- AgBi2SbS6 (space group R3): r2SCAN and r2SCAN+rVV10 largest linear electro-optic coefficient 9.21 pm/V, (n³r)_max 342 pm/V, maximum electro-optic figure of merit n³r/ε (ε along the field) 11.6 pm/V
- stannite copper cadmium germanium sulfide: r²SCAN largest linear electro-optic coefficient 4.40 pm/V, (n³r)_max 103 pm/V, maximum electro-optic figure of merit n³r/ε (ε along the field) 9.45 pm/V